| compound | symmetry | method | result |
|---|---|---|---|
| HgMnTeO6 | P312 | r²SCAN+U | field gradient's asymmetry (Mn) 0.00; field gradient Vzz (Te) 4.50 ×10²¹ V/m²; field gradient's asymmetry (Te) 0.00 |
| PdNi2Ti | P4/mmm, No. 123 | r²SCAN | field gradient's asymmetry (Pd) 0.00; quadrupole coupling size (Pd) 113 MHz; highest NQR line (Pd) 33.8 MHz |
| Cr2AlS4 | Fd-3m, No. 227 | r²SCAN | field gradient's asymmetry (S) 0.00; quadrupole coupling size (S) 9.13 MHz; highest NQR line (S) 4.56 MHz |
| MoNi3Te4 | P-43m, No. 215 | r²SCAN | field gradient's asymmetry (Te) 0.00 |
| MnBi2Se4 | Fd-3m, No. 227 | r²SCAN+rVV10 | field gradient's asymmetry (Se) 0.00 |
| Ga6FeTb4Ge6 | Im-3m, No. 229 | r²SCAN | field gradient's asymmetry (Ge) 0.00; quadrupole coupling size (Ge) 5.31 MHz; highest NQR line (Ge) 0.886 MHz |
| AgIrLa2Ge4 | Amm2, No. 38 | r²SCAN | field gradient's asymmetry (Ag) 0.22 |
| PtPdRhNi | I-4m2, No. 119 | r²SCAN | field gradient's asymmetry (Pd) 0.00 |
| BiLi2KCl6 | R-3, No. 148 | r²SCAN+rVV10 | field gradient's asymmetry (Bi) 0.00; quadrupole coupling size (Bi) 39.6 MHz; highest NQR line (Bi) 6.60 MHz; field gradient Vzz (Cl) 7.69 ×10²¹ V/m²; field gradient's asymmetry (Cl) 0.14; quadrupole coupling size (Cl) 15.2 MHz |
| IrNi3La2 | R-3m, No. 166 | r²SCAN | field gradient's asymmetry (La) 0.00; field gradient Vzz (Ni) -2.92 ×10²¹ V/m²; field gradient's asymmetry (Ni) 0.75 |
| FeMnTi2 | P4/mmm, No. 123 | r²SCAN | field gradient's asymmetry (Fe) 0.00 |
| Fr3PbHg2F9 | P-3m1 | r²SCAN | field gradient's asymmetry (Pb) 0.00 |
| Na4SrHg3F12 | Im-3 | r²SCAN | field gradient's asymmetry (F) 0.21 |
| Rh4Mn3Hf | Im-3m, No. 229 | r²SCAN | field gradient's asymmetry (Rh) 0.00 |
| BaSr6Ca | C2/m | r²SCAN | field gradient's asymmetry (Ba) 0.23; field gradient's asymmetry (Ca) 0.73 |
| V4FeIr5 | P4/mmm | r²SCAN | field gradient's asymmetry (Fe) 0.98 |